## CaMgTl$_2$Br$_5$Cl (P1)
DFT-PBEsol results
average volume per atom: 30.1 Å3/atom

## La$_2$CoGe (R3m)
r2SCAN+rVV10 results
average volume per atom: 28.5 Å3/atom

## Cs$_2$RbAsF$_6$ (Fm$\bar{3}$m), (110) in-plane biaxial strain of -2.4%
MACE-MPA-0 (machine-learned potential) results
average volume per atom: 21.5 Å3/atom

## K$_6$O(SO$_4$)$_2$ (Fm$\bar{3}$m)
DFT (r2SCAN) results
average volume per atom: 18.3 Å3/atom

## BaZnIn$_3$ (I$\bar{4}$m2)
MACE-MPA-0 (machine-learned potential) results
average volume per atom: 28.8 Å3/atom

## MnSb2O4 (P42/mbc)
r2SCAN+U results
average volume per atom: 16.5 Å3/atom

## Ta$_2$NbAsP$_2$ (Amm2)
MACE-MPA-0 (machine-learned potential) results
average volume per atom: 16.1 Å3/atom

## SrAgScTe$_3$ (C2/m)
r2SCAN+rVV10 results
average volume per atom: 29.6 Å3/atom

## Sc$_3$AuIn$_2$ (P4/mmm)
DFT (r2SCAN) results
average volume per atom: 21.5 Å3/atom

## CaPt$_2$ZnGe (P4/nmm)
r2SCAN-L results
average volume per atom: 18.8 Å3/atom

## LaPuZn$_2$As$_2$O$_2$ (P4mm)
DFT (r2SCAN) results
average volume per atom: 18.5 Å3/atom

## tetragonal Ru3ZnSiGe (I4/mmm)
BEEF-vdW results
average volume per atom: 13.6 Å3/atom

## NaCdSb (Pnma)
r2SCAN+rVV10 results
average volume per atom: 26.4 Å3/atom

## Li2SrCeF8 (I-4)
DFT (r2SCAN) results
average volume per atom: 13.1 Å3/atom

## BaMoCl$_6$ (R$\bar{3}$)
r2SCAN+U+rVV10 results
average volume per atom: 28.1 Å3/atom

## CuGa$_2$RhS$_5$ (Cm)
r2SCAN+rVV10 results
average volume per atom: 18.8 Å3/atom